First-principles data

Task: estimate the r2SCAN+rVV10 result for Rb2CdZnP2 (P-6m2, No. 187).
Answer: main component V_zz of the EFG tensor at Rb -4.96 ×10²¹ V/m², asymmetry parameter η of the Rb EFG tensor 0.00, abs(C_Q) for Rb 16.0 MHz, frequency of the uppermost Rb NQR line 8.01 MHz, main component V_zz of the EFG tensor at Cd 29.9 ×10²¹ V/m² and asymmetry parameter η of the Cd EFG tensor 0.00

Task: estimate the DFT-r2SCAN result for PdPt3Cu2 (P-3m1, No. 164).
Answer: stiffness matrix element C11 375 GPa, stiffness matrix element C12 162 GPa, stiffness matrix element C13 148 GPa, stiffness matrix element C33 329 GPa, stiffness matrix element C44 51.4 GPa and stiffness matrix element C14 -18.7 GPa

Task: estimate the DFT-r2SCAN result for BaCu2Sb2 (I4/mmm, No. 139).
Answer: free-carrier plasma energy without interband screening 2.91 eV, smallest principal Drude plasma energy ħω_p 2.73 eV, lowest bulk plasmon energy 12.47 eV, total solar absorptance of an opaque surface 51 %, daylight transmittance of a 10 nm film 32 % and width of the hyperbolic region 0.00 eV

Q: What does r2SCAN+rVV10 give for InSnS2Br (P21/m)?
A: The in-plane conduction-band effective mass is 0.35 m0, the electron density-of-states effective mass is 1.1 m0, the effective density of states at the conduction band edge at room temperature is 2.8e+19 per cm³, the energy separation to the next conduction band is 0.80 eV, the valence-band hole effective mass is 1.7 m0 and the effective mass of holes within the layers is 1.4 m0.

Task: estimate the DFT-r2SCAN result for Au2Zn2Sb (I4/mmm, No. 139).
Answer: density of states at the Fermi level with spin-orbit coupling 0.33 per eV per atom

Q: What does DFT-r2SCAN give for LiCe(BH4)3Cl (I-43m, No. 217)?
A: The abs(C_Q) for Cl is 3.66 MHz and the frequency of the uppermost Cl NQR line is 1.83 MHz.

Q: What does r2SCAN+rVV10 give for the (151) Tb5Ag2Sb surface (Fmmm, No. 69)?
A: The surface energy γ is 1.16 J/m^2.

Task: estimate the DFT-r2SCAN result for Ho3Ag4Sn4 (Immm, No. 71).
Answer: crystallographic density D_x 9.24 g cm⁻³, decomposition energy ΔE_d (compound minus competing phases) 17 meV/atom and electronic DOS g(E_F) 0.21 per eV per atom

Q: What does DFT-r2SCAN give for TiPt4 (R-3m)?
A: The volume per atom is 15.3 Å³ per atom.

Q: What does DFT-r2SCAN give for La2AlGe6 (C2/m)?
A: The plasma frequency is 2.88 eV, the root mean square (RMS) electron velocity on the Fermi surface is 5.32 ×10⁵ m/s, the resistivity–mean free path product (ρλ) is 33.8 ×10⁻¹⁶ Ω m², the lowest plasma frequency ω_p is 1.93 eV, the maximum Drude plasma frequency is 3.52 eV and the ρ_0λ along the best axis is 23.0 ×10⁻¹⁶ Ω m².

Task: estimate the r2SCAN+U result for Ag2CuF5 (Pbam).
Answer: plasma frequency 0.89 eV, root mean square (RMS) electron velocity on the Fermi surface 0.98 ×10⁵ m/s, resistivity–mean free path product (ρλ) 71.7 ×10⁻¹⁶ Ω m², lowest plasma frequency ω_p 0.58 eV, maximum Drude plasma frequency 1.27 eV and ρ_0λ along the best axis 38.2 ×10⁻¹⁶ Ω m²

Q: What does DFT-HSE06 give for Cs2Te (Fm-3m, No. 225)?
A: The bulk modulus K at the HSE06 level is 11 GPa, the modulus of rigidity from HSE06 is 4 GPa and the Young's modulus E from the HSE06 hybrid functional is 11 GPa.